We ran DFT (r2SCAN) on hafnium incorporated on the silicon sublattice complexed with hydrogen at an interstitial site in quartz (SiO2) (space group P3_221) and found that its trap level Et − Ev (1-/1+) is 3.95 eV.

When Sb on Si's site next to interstitial F in zinc-blende SiGe (space group F-43m) (an ordered alloy) is calculated with hybrid DFT (HSE06) (remark: Sb_Si–F_i(+2) can rearrange into a lower defect; at or just beyond a band edge in HSE06), the trap level Et − Ev (0/2+) is -0.04 eV and the trap depth Ec − Et (0/2+) is 1.13 eV.

We ran hybrid DFT (HSE06) on silicon incorporated on the antimony sublattice in monoclinic In1 O4 Sb1 (space group P2_1/c) and found that its trap level Et − Ev (1+/2+) is 0.00 eV, its trap depth Ec − Et (1+/2+) is 2.74 eV, its trap level Et − Ev (0/1+) is 0.97 eV, its trap depth Ec − Et (0/1+) is 1.77 eV, its trap level Et − Ev (1-/0) is 1.06 eV and its trap depth Ec − Et (1-/0) is 1.68 eV.

We ran r2SCAN with HSE06 band edges on aluminum incorporated on the titanium sublattice in orthorhombic Ba3 O7 Ti2 (space group Fmm2) and found that its trap level Et − Ev (1-/0) is 0.94 eV and its trap depth Ec − Et (1-/0) is 2.93 eV.

When sulfur at a substitutional site complexed with silicon at a substitutional site in Ge is calculated with DFT (r2SCAN), the trap level Et − Ev (1+/2+) is 0.01 eV.

We ran DFT (r2SCAN) on fluorine at an interstitial site in glassy Si4N2O5 (mean over sites) (remark: the same calculation in HSE06 failed its lab check in oxides; a learned potential made the glass) and found that its trap level Et − Ev (1-/0) is 0.76 eV.

We ran hybrid DFT (HSE06) on lanthanum incorporated on the zirconium sublattice complexed with nitrogen incorporated on the oxygen sublattice in ordered Hf0.5Zr0.5O2 (space group Pc) (an ordered alloy) and found that its trap level Et − Ev (1+/2+) is 1.78 eV, its trap depth Ec − Et (1+/2+) is 3.80 eV, its trap level Et − Ev (0/1+) is 1.94 eV, its trap depth Ec − Et (0/1+) is 3.64 eV, its trap level Et − Ev (2-/0) is 2.29 eV and its trap depth Ec − Et (2-/0) is 3.29 eV.

We ran hybrid DFT (HSE06) on a fluorine vacancy in orthorhombic Ba3 F10 Hf1 (space group Cmcm) (site 8f at 0 0.4 0.04) and found that its trap level Et − Ev (0/1+) is 7.68 eV, its trap depth Ec − Et (0/1+) is 1.27 eV, its trap level Et − Ev (1-/0) is 8.51 eV and its trap depth Ec − Et (1-/0) is 0.45 eV.

When a strontium vacancy in monoclinic As2 O8 Sr1 Zn2 (space group P2_1/c) is calculated with hybrid DFT (HSE06) (remark: further charges may be stable), the trap level Et − Ev (0/2+) is 0.78 eV, the trap depth Ec − Et (0/2+) is 4.30 eV, the trap level Et − Ev (2-/0) is 1.50 eV and the trap depth Ec − Et (2-/0) is 3.57 eV.

We ran hybrid DFT (HSE06) on dysprosium incorporated on the barium sublattice in tetragonal Ba2 Cs1 O10 Ta3 (space group P4/mmm) (remark: 4f levels left out) and found that its trap level Et − Ev (0/1+) is 3.38 eV and its trap depth Ec − Et (0/1+) is 0.00 eV.

When fluorine incorporated on the oxygen sublattice complexed with lanthanum incorporated on the hafnium sublattice in zircon-type HfSiO4 is calculated with PBE0, the trap level Et − Ev (0/1+) is 0.64 eV.

We ran r2SCAN+rVV10 with HSE06 band edges on antisite mercury on the cesium sublattice in tetragonal Cs1 Hg1 Li1 Te2 (space group I-4m2) (remark: further charges may be stable) and found that its trap level Et − Ev (1-/1+) is 0.34 eV and its trap depth Ec − Et (1-/1+) is 1.16 eV.

When Ga on S's site in CaGa2S4 (space group Fddd) (site 32h at 0.0 0.34 0.5) is calculated with hybrid DFT (HSE06) (remark: further charges may be stable), the trap level Et − Ev (1+/3+) is 1.31 eV, the trap depth Ec − Et (1+/3+) is 2.64 eV, the trap level Et − Ev (1-/1+) is 2.60 eV, the trap depth Ec − Et (1-/1+) is 1.35 eV, the trap level Et − Ev (2-/1-) is 3.04 eV and the trap depth Ec − Et (2-/1-) is 0.91 eV.

When interstitial Si in Ca5Si2O8(CO3) (space group P21/c) is calculated with hybrid DFT (HSE06) (remark: further charges may be stable), the trap level Et − Ev (2+/4+) is 2.16 eV, the trap depth Ec − Et (2+/4+) is 4.23 eV, the trap level Et − Ev (0/2+) is 3.80 eV and the trap depth Ec − Et (0/2+) is 2.59 eV.

We ran hybrid DFT (HSE06) on a lanthanum vacancy in orthorhombic B1 La3 N2 O3 (space group Pnma) (site 4c at 0.13 0.25 0.73) (remark: further charges may be stable) and found that its trap level Et − Ev (3-/3+) is 1.00 eV and its trap depth Ec − Et (3-/3+) is 1.15 eV.

When zinc incorporated on the gallium sublattice in trigonal Ga2 Mg2 S4 Se1 (space group P-3m1) is calculated with r2SCAN+rVV10 with HSE06 band edges, the trap level Et − Ev (1-/0) is 0.16 eV and the trap depth Ec − Et (1-/0) is 1.18 eV.

When antisite indium on the copper sublattice in delafossite CuInO2 (space group R-3m) is calculated with r2SCAN with HSE06 band edges (remark: further charges may be stable), the trap level Et − Ev (1+/2+) is 0.50 eV, the trap depth Ec − Et (1+/2+) is 1.19 eV, the trap level Et − Ev (0/1+) is 1.18 eV and the trap depth Ec − Et (0/1+) is 0.51 eV.

When magnesium incorporated on the lutetium sublattice in orthorhombic Lu1 Mo1 Na2 O8 P1 (space group Ibca) is calculated with hybrid DFT (HSE06) (remark: further charges may be stable), the trap level Et − Ev (1-/0) is 1.05 eV and the trap depth Ec − Et (1-/0) is 4.66 eV.

When antisite sulfur on the boron sublattice in monoclinic B2 S6 Sr3 (space group C2/c) is calculated with DD-RSH-CAM, the trap level Et − Ev (1-/1+) is 1.84 eV, the trap depth Ec − Et (1-/1+) is 2.39 eV, the trap level Et − Ev (3-/1-) is 3.29 eV and the trap depth Ec − Et (3-/1-) is 0.94 eV.

When magnesium incorporated on the copper sublattice in tetragonal Cu6 Nb1 Te8 V1 (space group P-42m) (site 2f at 0.5 0 0.5) is calculated with r2SCAN+rVV10 with HSE06 band edges, the trap level Et − Ev (0/1+) is 0.50 eV, the trap depth Ec − Et (0/1+) is 0.85 eV, the trap level Et − Ev (1-/0) is 0.85 eV and the trap depth Ec − Et (1-/0) is 0.50 eV.

We ran r2SCAN with HSE06 band edges on iron incorporated on the scandium sublattice in thortveitite-type Sc2Ge2O7 (space group C2/m) (remark: further charges may be stable; The perfect crystal gains by a distortion that a defect or a carrier set off in another calculation, so it is probably unstable at 0 K, and these numbers are for the undistorted form) and found that its trap level Et − Ev (1-/0) is 3.97 eV, its trap depth Ec − Et (1-/0) is 2.37 eV and its trap level Et − Ev (3-/1-) is 6.12 eV.

We ran r2SCAN with HSE06 band edges on a tantalum interstitial in M-YTaO4 (space group C2/c) (remark: further charges may be stable) and found that its trap level Et − Ev (0/1+) is 4.39 eV, its trap depth Ec − Et (0/1+) is 1.32 eV, its trap level Et − Ev (1-/0) is 4.71 eV and its trap depth Ec − Et (1-/0) is 1.01 eV.

When a phosphorus vacancy in triclinic Ba1 P8 (space group P-1) (site 2i at 0.1 0.38 0.67) is calculated with hybrid DFT (HSE06) (remark: further charges may be stable), the trap level Et − Ev (1-/1+) is 0.57 eV and the trap depth Ec − Et (1-/1+) is 0.88 eV.

We ran hybrid DFT (HSE06) on a fluorine vacancy in monoclinic Bi2 F2 O9 Rb2 Se3 (space group Cm) (remark: further charges may be stable) and found that its trap level Et − Ev (1-/1+) is 2.92 eV and its trap depth Ec − Et (1-/1+) is 1.61 eV.

We ran DFT (r2SCAN) on germanium at a substitutional site complexed with magnesium at a substitutional site in cubic C (space group Fd-3m) and found that its trap level Et − Ev (0/1+) is 0.20 eV, its trap level Et − Ev (1-/0) is 3.88 eV and its trap level Et − Ev (2-/1-) is 4.37 eV.

When boron incorporated on the aluminum sublattice complexed with a nitrogen interstitial in Al1 N1 is calculated with DFT (r2SCAN) (remark: the host may rearrange around B_Al–N_i(-3); B_Al–N_i(-3) may not be converged), the trap level Et − Ev (3-/1-) is 4.47 eV.

When lithium at an interstitial site in hexagonal C1 Mg1 N2 (space group P6_3/mmc) is calculated with hybrid DFT (HSE06) (remark: further charges may be stable), the trap level Et − Ev (0/1+) is 3.67 eV and the trap depth Ec − Et (0/1+) is 1.30 eV.

When silicon incorporated on the gallium sublattice in tetragonal As4 Ga2 Mg1 Sn1 (space group I-42m) is calculated with DD-RSH-CAM, the trap level Et − Ev (0/1+) is 1.32 eV and the trap depth Ec − Et (0/1+) is 0.00 eV.

When cobalt incorporated on the tantalum sublattice in fergusonite HoTaO4 (space group C2/c) is calculated with r2SCAN with HSE06 band edges (remark: 4f levels left out), the trap level Et − Ev (1-/0) is 1.35 eV and the trap depth Ec − Et (1-/0) is 4.36 eV.

When a sulfur vacancy in orthorhombic Hg2 Mg1 S3 (space group Imm2) (site 4d at 0 0.16 0.25) is calculated with hybrid DFT (HSE06), the trap level Et − Ev (0/2+) is 1.22 eV and the trap depth Ec − Et (0/2+) is 0.32 eV.

When chlorine incorporated on the oxygen sublattice in monoclinic Ag2 O3 S1 (space group P2_1/c) (site 4e at 0.31 0.69 0.47) is calculated with hybrid DFT (HSE06) (remark: further charges may be stable), the trap level Et − Ev (0/1+) is 1.56 eV, the trap depth Ec − Et (0/1+) is 1.95 eV, the trap level Et − Ev (1-/0) is 2.25 eV and the trap depth Ec − Et (1-/0) is 1.26 eV.

When antisite copper on the calcium sublattice in hexagonal As1 Ca1 Cu1 (space group P6_3/mmc) is calculated with DD-RSH-CAM, the trap level Et − Ev (1-/0) is 0.00 eV and the trap depth Ec − Et (1-/0) is 0.62 eV.